alpha-manganese molybdate [C2/m] by r2SCAN+U -> magnetic moment 0.00 μB per atom
MnN2S2 [P-1] by r2SCAN+rVV10 -> magnetic moment 0.00 μB per atom
K5PoO6 [C2/m] by DFT-r2SCAN -> sizes of spin moments (with spin-orbit coupling, O) 0.16 μB, net spin moment (with spin-orbit coupling) 1.00 μB per formula unit
AlB2-type hafnium diboride [P6/mmm] by DFT-r2SCAN -> plasma energy 4.8 eV, root mean square Fermi speed 1.02 ×10⁶ m/s, coupling weighted logarithmic mean phonon energy 39 meV, coupling weighted root mean square phonon energy 56 meV, lambda times mean square phonon energy 440 meV², phonon energy below which half of lambda lies 25 meV
Ca5Zn2Bi [I4/mcm] by DFT-r2SCAN -> volume 30.1 Å³ per atom
W2MoTe4Se2 [P3m1], holes by HSE06 + spin-orbit coupling -> Seebeck coefficient at 900 K (doping 1e+18 per cm³) -98 μV/K, Seebeck coefficient at 900 K (doping 1e+19 per cm³) 106 μV/K, Seebeck coefficient at 900 K (doping 1e+20 per cm³) 141 μV/K, Seebeck coefficient at 900 K (doping 1e+21 per cm³) 91 μV/K
NaYbP2S6 [P-1] by r2SCAN+rVV10 -> states at the Fermi level per eV per atom of its element (Yb 5d) 0.032, states at the Fermi level per eV per atom of its element (Yb 4f) 4.20, states at the Fermi level per eV per atom of its element (P 3p) 0.14, states at the Fermi level per eV per atom of its element (S 3p) 0.085
B2 AuZn [Pm-3m] by DFT-r2SCAN -> formation energy -0.22 eV per atom; vs observed: formation enthalpy -46.1 kJ/mol (298 K)